At the HSE06 hybrid DFT level, Sc₃MnFe₈ (space group R3m) shows a calculated band gap E_g of 0.0 eV. At the r2SCAN meta-GGA level, Sr₃In₈Ge₃ (space group Immm) shows a 450 nm reflectance of 67 %, a 550 nm reflectance of 66 %, a 633 nm reflectance of 66 % and a 650 nm reflectance of 66 %. At the r²SCAN + SOC level, MoAl₃ (space group C2/m) (remark: The undoped crystal's own electrons and holes change the coefficient by 10 μV/K or more up to 10²⁰ per cm³ at 300 K, up to 10²¹ at 600 K and up to 10²¹ at 900 K, and the second set's often at heavier doping and lower temperature too. Those values, of which some even have their sign reversed, hang on the overlap, and on giving electrons and holes the same relaxation time. HSE06 gives these bands a gap of 0.09 eV) shows a Seebeck coefficient along the maximum-conductivity direction at zero doping and T = 300 K of -54 μV/K, a Seebeck coefficient along the maximum-conductivity direction at zero doping and T = 600 K of -69 μV/K, a Seebeck coefficient along the maximum-conductivity direction at zero doping and T = 900 K of -98 μV/K, a Seebeck coefficient α without doping (second most conductive axis, T = 300 K) of -40 μV/K, a Seebeck coefficient α without doping (second most conductive axis, T = 600 K) of -83 μV/K and a Seebeck coefficient α without doping (second most conductive axis, T = 900 K) of -118 μV/K. According to rVV10, C₁₄H₁₄N₄Se₆ (space group P1̄) has a density of electronic states g(E) within roughly 0.4 eV on either side of the Fermi level of 0.145 states/eV per atom. At the HSE06 hybrid DFT level, MgHgSe2 (space group I-42d) shows a calculated band gap E_g of 1.7 eV. According to G0W0@r²SCAN (with r²SCAN's spin-orbit coupling added), 2H-WSeS has a calculated min. direct gap (G0W0, incl. SOC) of 1.88 eV and a calculated difference between the direct and fundamental band gaps (G0W0+SOC) of 0.49 eV. According to GW (G0W0@r²SCAN), Al3PAsSb (space group C222) has a calculated smallest valence-to-conduction band gap at the same k-point of 1.747 eV. According to r2SCAN meta-GGA, Fe₂NiB (space group I4̄) has a magnetization M of 1.4 μ_B/atom. At the DFT (PBEsol) level, Ir₃Ni₂Cu (space group P3m1) (same cell size and shape as Co₃Ni₂Cu) shows a density of electronic states g(E) within roughly 0.2 eV on either side of the Fermi level of 1.048 states/eV per atom. At the r²SCAN+rVV10 level, Sn₅PSe₄ (space group I4/mmm) shows a formation energy from the elements of -0.3 eV atom⁻¹. At the r2SCAN meta-GGA level, Co₂Pd₆Cu (space group Fmmm) shows an elastic tensor component C11 of 223 GPa, an elastic tensor component C12 of 156 GPa, an elastic tensor component C13 of 149 GPa, an elastic tensor component C22 of 201 GPa, an elastic tensor component C23 of 156 GPa and an elastic tensor component C33 of 225 GPa. At the r2SCAN meta-GGA level, Li2HgZnF6 (space group R3) shows an energy separation between the two highest valence bands of 0.00 eV.